Calculated properties

| Compound | Space group | System | Theory | Result |
|---|---|---|---|---|
| MgNi6In6 | Immm | - | DFT (r2SCAN) | mean Bader basin volume V_Bader of Mg 6.5 Å^3; mean Bader basin volume V_Bader of Ni 13.9 Å^3; mean Bader basin volume V_Bader of In 19.7 Å^3 |
| HfNiRhZn | I-4m2 | - | DFT (r2SCAN) | unscreened plasma energy of the conduction electrons 4.88 eV; minimum principal-axis bare plasma energy ħω_p,min 2.82 eV; lowest bulk plasmon energy 14.60 eV; −ε_1/ε_2 at 633 nm 0.06; solar absorptance α_s (opaque) 42 %; visible light transmission (VLT) through a 10 nm film 28 % |
| LaUCl6 | P-6, no. 174 | - | r2SCAN+U | electron m* (∥ c) 46 m_e |
| LaFe4Si2 | I4/mcm, no. 140 | - | DFT (r2SCAN) | mean atomic volume 15 Å³ per atom |
| Ba2NiOsO6 | Fm-3m, no. 225 | - | r2SCAN+U | highest ν_NQR(O) 1.39 MHz |
| Cs2LiY(BH4)6 | Fm-3, no. 202 | - | hybrid DFT (HSE06) | computed E_gap 6.3 eV |
| TlFe2S3 | P21/m, no. 11 | - | DFT (r2SCAN) | largest spin magnetic moment in an atom-centered sphere 3.07 Bohr magnetons; ΔE (lowest non-altermagnetic order minus lowest altermagnetic order) -1.0 meV per magnetic atom |
| NbPd12Al3 | P4/mmm, no. 123 | - | DFT (r2SCAN) | Fermi-level density of states 0.46 per eV per atom |
| FeCo5Ga2 | I4/mmm, no. 139 | - | PBEsol+DMFT at 600 K with a fixed double counting | magnetic-ion PDOS normalized to the total DOS at the poorer DMFT gap edge (0 when the gap is absent or determined by a wide band) 0.00 %; mean long-time local moment on iron in dynamical mean-field theory 2.52 Bohr magnetons |
| Pb3Sn3SeS5 | Cm, no. 8 | -0.75% biaxial strain in the (100) plane | hybrid DFT (HSE06) | maximum first-shell bond length around lead 2.803 angstrom; lattice strain Δd/d_0 of the (100) planes 0.444 % |
| Li3Ag3Sn | P63/m, no. 176 | (12-30) face | r2SCAN+rVV10 | E_vac − E_F 4.0 eV |
| orthorhombic MgSiN2 | Pna21, no. 33 | nitrogen vacancy defect (Vac_N), site 4a at 0.11 0.16 0.42 | r2SCAN with HSE06 band edges | charge-state transition level (+2/+3) referenced to the VBM 0.60 eV; charge-state transition level (+2/+3) under the CBM 4.93 eV; charge-state transition level (+1/+2) referenced to the VBM 0.92 eV; charge-state transition level (+1/+2) under the CBM 4.61 eV; charge-state transition level (0/+1) referenced to the VBM 3.67 eV; donor ionization energy (0/+1) 1.86 eV |
| V2IrGa | Immm, no. 71 | - | DFT (r2SCAN) | mean Bader basin volume V_Bader of V 10.9 Å^3; mean Bader basin volume V_Bader of Ir 20.3 Å^3; mean Bader basin volume V_Bader of Ga 12.6 Å^3 |
| hexagonal Y2O2S | P-3m1, no. 164 | yttrium self-interstitial (Y_i) | r2SCAN with HSE06 band edges | spectral width of the emission at T = 300 K (h⁺ capture, initial q = +2) 0.46 eV |
| gamma′-Ni3Al | - | - | r2SCAN+rVV10 | mean atomic volume 11 Å³ per atom |
| LiAl7 | Fm-3m | - | DFT (r2SCAN) | enthalpy of formation 0.0 eV/atom |
| C14H13CuN5O2 | P-1 | - | r2SCAN+rVV10 | energy above hull (E_hull) 284 meV per atom; E_coh per atom 4.96 eV/atom; density ρ 1.77 g/cm³ |
| AgNi(SO4)2 | C2/m, no. 12 | - | r2SCAN+U | Bader partial charge averaged over Ag sites 1.17 e; Bader partial charge averaged over Ni sites 1.49 e; Bader partial charge averaged over S sites 4.09 e; Bader partial charge averaged over O sites -1.35 e |
| Sb2Te3 | C2/m, no. 12 | - | HSE06 with spin–orbit coupling | Seebeck coefficient α (undoped, direction of maximum σ, T = 300 K) 22 μV K⁻¹; Seebeck coefficient α (undoped, direction of maximum σ, T = 600 K) -9 μV K⁻¹; Seebeck coefficient α (undoped, direction of maximum σ, T = 900 K) -31 μV K⁻¹; Seebeck coeff. (intrinsic, 2nd most conductive direction, 300 K) 108 μV K⁻¹; Seebeck coeff. (intrinsic, 2nd most conductive direction, 600 K) 11 μV K⁻¹; Seebeck coeff. (intrinsic, 2nd most conductive direction, 900 K) -67 μV K⁻¹ |
| La4AsS2 | Cmcm, no. 63 | - | r2SCAN+rVV10 | energy above hull (E_hull) 90 meV per atom; E_coh per atom 5.59 eV/atom; density ρ 5.88 g/cm³ |
| Ge2SeS | P21/m, no. 11 | at 600 K | r2SCAN+rVV10 | median group velocity of heat-carrying phonons along the direction of lowest thermal conductivity 1.3 km s⁻¹; median phonon lifetime (heat-carrying modes, minimum-κ direction) 16 ps |
| FeNi6Au | P4/mmm, no. 123 | - | r2SCAN with spin–orbit coupling | local orbital moment on Au for spin quantisation along the c axis 0.038 Bohr magnetons; orbital moment per Au atom (M ∥ a) 0.024 Bohr magnetons |
| K5NpO6 | C2/m, no. 12 | - | DFT (r2SCAN) | energy above hull (E_hull) 0.0 meV per atom; E_coh per atom 4.36 eV/atom; density ρ 4.08 g/cm³; formation energy per atom including spin-orbit coupling -2.257 eV/atom |
| VS2 | P63mc | - | r2SCAN+rVV10 | mean atomic volume 18 Å³ per atom |
| TiV2W | Fm-3m, no. 225 | - | DFT (r2SCAN) | enthalpy of formation 0.0 eV/atom |
| Sr3P4 | Fdd2 | (130) surface, ending in P over 3 P, from the bulk band edges | hybrid DFT (HSE06) | E_vac − E_VBM 4.1 eV |
| La2CuO4 | I4/mmm, no. 139 | on the lattice of Nd2CuO4 | DFT (PBEsol) | N(E) within ~0.2 eV of E_F 0.207 states/eV per atom |
| Ce2Ni7P4 | Pmn21 | - | DFT (r2SCAN) | net magnetic moment μ 0.0 Bohr magnetons per atom |
| Cr3Rh3S8 | P-1, no. 2 | - | DFT (r2SCAN) | computed E_gap 0.0 eV |
| Ba2CaB6O12 | R-3, no. 148 | n-type conduction | HSE06 with spin–orbit coupling | max. power factor/τ (T = 300 K) 3.2 ×10¹⁰ W/(m K² s); max. power factor/τ (T = 600 K) 8.7 ×10¹⁰ W/(m K² s); max. power factor/τ (T = 900 K) 15 ×10¹⁰ W/(m K² s) |
| CuZnPdO4 | Imma, no. 74 | - | r2SCAN and HSE06 | ε_s 10 |
| Mn2Pd5Pt | Pbam, no. 55 | - | DFT (r2SCAN) | Bader partial charge averaged over Mn sites 1.00 e; Bader partial charge averaged over Pd sites -0.28 e; Bader partial charge averaged over Pt sites -0.61 e |